Simulation summary

1. Cd3Hg3Se2Te3S [No. 8]: DFT-r2SCAN average nearest-neighbor distance around Te (CN = 4) 2.817 Å, average nearest-neighbor distance around S (CN = 4) 2.615 Å